Calculated properties

Cu₂SO₄ (copper(I) sulfate) (Fddd), (011) face, top layer Cu, then O, from the bulk band edges by r2SCAN+rVV10 → surface IP 5.20 eV
Fe₂GeO₄ (iron orthogermanate) (I4₁/a), (110) face, top layer half a layer of Fe₂O₄, then Ge, from the bulk band edges by r2SCAN+U → surface IP 6.30 eV